When NaPb3 (Pm-3m) is calculated with r2SCAN, the ρ(300 K) for 8 nm × 8 nm wire from r2SCAN is 38.5 micro-ohm cm.
We ran GW (G₀W₀@PBE) on ordered Ga0.75Al0.25P (P3m1) and found that its theoretical electronic band gap is 2.1 eV.
When K2Hf2CBi2 (I4/mmm) is calculated with r2SCAN with spin-orbit coupling, the energy gap at the r²SCAN level with spin–orbit interaction is 0.00 eV.
When Mg3Ca3Te2O12 (R3) is calculated with r2SCAN, the static dielectric constant ε_0 is 12.
We ran PBEsol on Al2NiCo (P4/mmm) and found that its V/N is 12 A^3/atom.
We ran PBE on antifluorite Li2O and found that its lowest optical phonon frequency at Γ (imaginary shown as negative) is 431.9 cm^-1.
We ran r2SCAN+U on LiMnPO4 (Cmcm) and found that its voltage averaged over the extraction of all lithium is 3.59 V.
When Al3Li2Si (P-4m2) is calculated with r2SCAN, the magnetic moment per atom is 0.0 μB/atom.
As measured, SnGa2BaSe6 (trigonal, R3) has a band gap of 1.95 eV. We ran G₀W₀@r2SCAN on SnGa2BaSe6 (P1) (start: r²SCAN) and found that its minimum direct gap from r²SCAN-based G₀W₀ is 2.89 eV and its E_g,dir − E_g (G0W0 on r2SCAN) is 0.00 eV.
We ran r2SCANh on GaAuHf (F-43m) and found that its V/N is 20 A^3/atom.
When PbSrBrCl3 (Pmn21) (wavelength: 1550) is calculated with at 1550 nm, r2SCAN carried to HSE06's gap by Miller's rule, the largest effective nonlinear optical coefficient d_eff under phase matching at 1550 nm is 4.66 pm/V, the d_eff²/n³ for phase-matched SHG at 1550 nm is 2.76 pm²/V², the powder d_eff (λ = 1550 nm) is 3.32 pm/V and the second-order nonlinear coefficient d at 1550 nm for identically polarised fields, maximised over direction is 4.84 pm/V.
When ThP2S6 (P42/m) is calculated with HSE06+D3, the magnetic moment per atom is 0.0 μB/atom.